First-principles data

IrCr$_4$Mo (space group F$\bar{4}$3m, cubic) was studied in r2SCAN, where its interband ε2 (3 eV) equals 22 and its interband ε2 (5 eV) equals 14.

Al$_3$PtPd$_3$Si (space group R3, rhombohedral) was studied in r2SCAN, where its interband ε2 (3 eV) equals 16 and its interband ε2 (5 eV) equals 6.7.

Within r2SCAN, Al$_3$Ca$_7$N$_2$ (space group Cmmm, orthorhombic) is found to have an interband ε2 (3 eV) of 13 and an interband ε2 (5 eV) of 3.9.

Within r2SCAN+rVV10, AgIn2Te4 (space group I-4) is found to have an interband ε2 (0.5 eV) of 10, an interband ε2 (0.75 eV) of 9.7, an interband ε2 (1 eV) of 4.6, an interband ε2 (1.25 eV) of 2.0, an interband ε2 (1.5 eV) of 1.4 and an interband ε2 (2 eV) of 1.4.